cuprite (Cu$_{2}$O) by r2SCAN+rVV10 → unit cell volume (6 atoms) 75.66 Å³
Ga$_{5}$BP$_{4}$Sb$_{2}$ [Pmm2, #25] by PET-OMat-S (machine-learned potential) → unit cell volume (12 atoms) 260.0 Å³